DFT results

YSn2 [Cmcm] / DFT-LDA / cell volume V: 297.9 Å³ / number of atoms in the cell: 12